First-principles data

## Nb₄AlC₃ (P6₃/mmc, no. 194)
r2SCAN + SOC results
remark: The undoped crystal's own electrons and holes change the coefficient by 10 μV/K or more up to 10²¹ per cm³ at 300 K, up to 10²¹ at 600 K and up to 10²¹ at 900 K, and the second set's often at heavier doping and lower temperature too. Those values, of which some even have their sign reversed, hang on the overlap, and on giving electrons and holes the same relaxation time. r2SCAN can close a real gap. HSE06 gives these bands no gap
intrinsic Seebeck coefficient at room temperature: -13 μV K⁻¹
intrinsic Seebeck coefficient at 600 K: -26 μV K⁻¹
intrinsic Seebeck coefficient at 900 K: -37 μV K⁻¹

## HfTi₂Pd₄As₄ (Pm, no. 6)
HSE06 + SOC results
intrinsic Seebeck coefficient at room temperature: 3 μV K⁻¹
intrinsic Seebeck coefficient at 600 K: 4 μV K⁻¹
intrinsic Seebeck coefficient at 900 K: 10 μV K⁻¹

## Ag₂In₂Te₃Se (C2, no. 5)
HSE06 + SOC results
intrinsic Seebeck coefficient at 600 K: -469 μV K⁻¹
intrinsic Seebeck coefficient at 900 K: -311 μV K⁻¹

## Tl₂Se₃ (C2/c, no. 15)
r2SCAN + SOC results
remark: The undoped crystal's own electrons and holes change the coefficient by 10 μV/K or more up to 10¹⁸ per cm³ at 600 K and up to 10¹⁹ at 900 K, and the second set's often at heavier doping and lower temperature too. Those values, of which some even have their sign reversed, hang on the gap, and on giving electrons and holes the same relaxation time. r2SCAN usually makes a gap too narrow. HSE06 gives these bands a gap of 0.97 eV
Seebeck coefficient α (undoped, direction of maximum σ, T = 600 K): -560 μV K⁻¹
Seebeck coefficient α (undoped, direction of maximum σ, T = 900 K): -420 μV K⁻¹
thermoelectric power of the undoped crystal along its second-best conducting axis at 600 K: -468 μV K⁻¹
thermoelectric power of the undoped crystal along its second-best conducting axis at 900 K: -332 μV K⁻¹
intrinsic Seebeck coefficient along the least conductive principal axis at 600 K: -177 μV K⁻¹
intrinsic Seebeck coefficient along the least conductive principal axis at 900 K: -198 μV K⁻¹

## AgSnSeF (P4/nmm, no. 129)
r2SCAN + SOC results
remark: The undoped crystal's own electrons and holes change the coefficient by 10 μV/K or more up to 10¹⁸ per cm³ at 900 K, and the second set's often at heavier doping and lower temperature too. Those values hang on the gap, and on giving electrons and holes the same relaxation time. r2SCAN usually makes a gap too narrow. HSE06 gives these bands a gap of 1.60 eV
intrinsic Seebeck coefficient at 600 K: -60 μV K⁻¹
intrinsic Seebeck coefficient at 900 K: -63 μV K⁻¹

## NbV₃O₁₀ (P-4m2, no. 115)
r2SCAN + SOC results
intrinsic Seebeck coefficient at 900 K: -284 μV K⁻¹

## Ca6Si2NF (Fm-3m)
r2SCAN + SOC results
remark: The undoped crystal's own electrons and holes change the coefficient by 10 μV/K or more up to 10¹⁸ per cm³ at 600 K and up to 10¹⁹ at 900 K, and the second set's often at heavier doping and lower temperature too. Those values hang on the gap, and on giving electrons and holes the same relaxation time. r2SCAN usually makes a gap too narrow. HSE06 gives these bands a gap of 0.66 eV
intrinsic Seebeck coefficient at room temperature: -25 μV K⁻¹
intrinsic Seebeck coefficient at 600 K: 45 μV K⁻¹
intrinsic Seebeck coefficient at 900 K: 58 μV K⁻¹

## Ge₄Se₃S (Pmn2₁, no. 31)
HSE06 + SOC results
Seebeck coefficient S_a of the undoped material at 600 K: 374 μV K⁻¹
Seebeck coefficient S_a of the undoped material at 900 K: 255 μV K⁻¹
undoped thermopower at 600 K with ∇T along b: 224 μV K⁻¹
undoped thermopower at 900 K with ∇T along b: 40 μV K⁻¹
Seebeck coefficient S_c of the undoped material at 600 K: -770 μV K⁻¹
Seebeck coefficient S_c of the undoped material at 900 K: -473 μV K⁻¹

## Ca2HfZrN4 (P2/m)
r2SCAN + SOC results
remark: The undoped crystal's own electrons and holes change the coefficient by 10 μV/K or more up to 10¹⁸ per cm³ at 900 K, and the second set's often at heavier doping and lower temperature too. Those values hang on the gap, and on giving electrons and holes the same relaxation time. r2SCAN usually makes a gap too narrow. HSE06 gives these bands a gap of 1.37 eV
intrinsic Seebeck coefficient at 600 K: -249 μV K⁻¹
intrinsic Seebeck coefficient at 900 K: -204 μV K⁻¹

## As (Cmce)
HSE06 + SOC results
Seebeck coefficient S_c of the undoped material at room temperature: 15 μV K⁻¹
Seebeck coefficient S_c of the undoped material at 600 K: 34 μV K⁻¹
Seebeck coefficient S_c of the undoped material at 900 K: 32 μV K⁻¹

## Nb₂PdS₆ (C2/m, no. 12)
r2SCAN + SOC results
remark: The undoped crystal's own electrons and holes change the coefficient by 10 μV/K or more up to 10²⁰ per cm³ at 300 K, up to 10²⁰ at 600 K and up to 10²¹ at 900 K, and the second set's often at heavier doping and lower temperature too. Those values, of which some even have their sign reversed, hang on the overlap, and on giving electrons and holes the same relaxation time. r2SCAN can close a real gap. HSE06 gives these bands a gap of 0.01 eV
intrinsic Seebeck coefficient along the least conductive principal axis at room temperature: -51 μV K⁻¹
intrinsic Seebeck coefficient along the least conductive principal axis at 600 K: -103 μV K⁻¹
intrinsic Seebeck coefficient along the least conductive principal axis at 900 K: -119 μV K⁻¹

## CaB₆ (Pm-3m, no. 221)
r2SCAN + SOC results
remark: The undoped crystal's own electrons and holes change the coefficient by 10 μV/K or more up to 10²⁰ per cm³ at 300 K, up to 10²⁰ at 600 K and up to 10²⁰ at 900 K, and the second set's often at heavier doping and lower temperature too. Those values hang on the overlap, and on giving electrons and holes the same relaxation time. r2SCAN can close a real gap. HSE06 gives these bands a gap of 0.37 eV
intrinsic Seebeck coefficient at room temperature: 17 μV K⁻¹
intrinsic Seebeck coefficient at 600 K: 18 μV K⁻¹
intrinsic Seebeck coefficient at 900 K: 16 μV K⁻¹

## Mg₃Cu₂Zn₂P₄ (P-3m1, no. 164)
HSE06 + SOC results
intrinsic Seebeck coefficient at room temperature: -6 μV K⁻¹
intrinsic Seebeck coefficient at 600 K: -4 μV K⁻¹
intrinsic Seebeck coefficient at 900 K: -7 μV K⁻¹

## Li₃PrBi₂ (P-3m1, no. 164)
HSE06 results
Seebeck coefficient S_a of the undoped material at room temperature: -137 μV K⁻¹
Seebeck coefficient S_a of the undoped material at 600 K: -129 μV K⁻¹
Seebeck coefficient S_a of the undoped material at 900 K: -104 μV K⁻¹
Seebeck coefficient S_c of the undoped material at room temperature: 81 μV K⁻¹
Seebeck coefficient S_c of the undoped material at 600 K: 94 μV K⁻¹
Seebeck coefficient S_c of the undoped material at 900 K: 100 μV K⁻¹

## Nb₂PdSe₂S₄ (C2/m, no. 12)
r2SCAN + SOC results
remark: The undoped crystal's own electrons and holes change the coefficient by 10 μV/K or more up to 10²¹ per cm³ at 300 K, up to 10²¹ at 600 K and up to 10²¹ at 900 K, and the second set's often at heavier doping and lower temperature too. Those values, of which some even have their sign reversed, hang on the overlap, and on giving electrons and holes the same relaxation time. r2SCAN can close a real gap
intrinsic Seebeck coefficient along the least conductive principal axis at 600 K: -39 μV K⁻¹
intrinsic Seebeck coefficient along the least conductive principal axis at 900 K: -70 μV K⁻¹

## BaYAuTeSe2 (Cmcm)
HSE06 + SOC results
Seebeck coefficient S_a of the undoped material at 900 K: 64 μV K⁻¹
undoped thermopower at 900 K with ∇T along b: -821 μV K⁻¹
Seebeck coefficient S_c of the undoped material at 900 K: 461 μV K⁻¹

## InAsTe₃ (P2₁/m, no. 11)
HSE06 + SOC results
intrinsic Seebeck coefficient along the least conductive principal axis at room temperature: 179 μV K⁻¹
intrinsic Seebeck coefficient along the least conductive principal axis at 600 K: 125 μV K⁻¹
intrinsic Seebeck coefficient along the least conductive principal axis at 900 K: 38 μV K⁻¹

## LaCuMgSe₃ (P2₁/m, no. 11)
r2SCAN + SOC results
remark: The undoped crystal's own electrons and holes change the coefficient by 10 μV/K or more up to 10¹⁸ per cm³ at 900 K, and the second set's often at heavier doping and lower temperature too. Those values hang on the gap, and on giving electrons and holes the same relaxation time. r2SCAN usually makes a gap too narrow. HSE06 gives these bands a gap of 1.49 eV
Seebeck coefficient α (undoped, direction of maximum σ, T = 600 K): 67 μV K⁻¹
Seebeck coefficient α (undoped, direction of maximum σ, T = 900 K): 9 μV K⁻¹
thermoelectric power of the undoped crystal along its second-best conducting axis at 600 K: -821 μV K⁻¹
thermoelectric power of the undoped crystal along its second-best conducting axis at 900 K: -596 μV K⁻¹
intrinsic Seebeck coefficient along the least conductive principal axis at 600 K: -884 μV K⁻¹
intrinsic Seebeck coefficient along the least conductive principal axis at 900 K: -576 μV K⁻¹

## Mo₂SeS₃ (P3m1, no. 156)
HSE06 + SOC results
intrinsic Seebeck coefficient at 600 K: -189 μV K⁻¹
intrinsic Seebeck coefficient at 900 K: -141 μV K⁻¹

## CaAg₂GeSe₄ (I222, no. 23)
r2SCAN + SOC results
remark: The undoped crystal's own electrons and holes change the coefficient by 10 μV/K or more up to 10¹⁸ per cm³ at 300 K, up to 10¹⁹ at 600 K and up to 10¹⁹ at 900 K, and the second set's often at heavier doping and lower temperature too. Those values hang on the gap, and on giving electrons and holes the same relaxation time. r2SCAN usually makes a gap too narrow. HSE06 gives these bands a gap of 0.63 eV
Seebeck coefficient S_a of the undoped material at room temperature: -30 μV K⁻¹
Seebeck coefficient S_a of the undoped material at 600 K: -17 μV K⁻¹
Seebeck coefficient S_a of the undoped material at 900 K: -13 μV K⁻¹
undoped thermopower at room temperature with ∇T along b: -273 μV K⁻¹
undoped thermopower at 600 K with ∇T along b: -197 μV K⁻¹
undoped thermopower at 900 K with ∇T along b: -165 μV K⁻¹

## DyMoB4 (Pbam)
r2SCAN + SOC results
remark: The undoped crystal's own electrons and holes change the coefficient by 10 μV/K or more up to 10¹⁸ per cm³ at 300 K, up to 10¹⁹ at 600 K and up to 10²⁰ at 900 K, and the second set's often at heavier doping and lower temperature too. Those values, of which some even have their sign reversed, hang on the gap, and on giving electrons and holes the same relaxation time. r2SCAN usually makes a gap too narrow. In the DFT code and without spin-orbit coupling, HSE06 gives these bands a gap of 0.49 eV
Seebeck coefficient S_a of the undoped material at room temperature: -128 μV K⁻¹
Seebeck coefficient S_a of the undoped material at 600 K: -139 μV K⁻¹
Seebeck coefficient S_a of the undoped material at 900 K: -138 μV K⁻¹
undoped thermopower at room temperature with ∇T along b: -308 μV K⁻¹
undoped thermopower at 600 K with ∇T along b: -274 μV K⁻¹
undoped thermopower at 900 K with ∇T along b: -218 μV K⁻¹

## kermesite (Sb₂OS₂) (P-1, no. 2)
HSE06 + SOC results
intrinsic Seebeck coefficient at 900 K: -663 μV K⁻¹

## PrTeCl (P4/nmm, no. 129)
HSE06 results
Seebeck coefficient S_a of the undoped material at 600 K: 25 μV K⁻¹
Seebeck coefficient S_a of the undoped material at 900 K: -29 μV K⁻¹
Seebeck coefficient S_c of the undoped material at 600 K: -572 μV K⁻¹
Seebeck coefficient S_c of the undoped material at 900 K: -401 μV K⁻¹

## Al₅C₃N (P6₃/mmc, no. 194)
r2SCAN + SOC results
Seebeck coefficient S_a of the undoped material at 900 K: -708 μV K⁻¹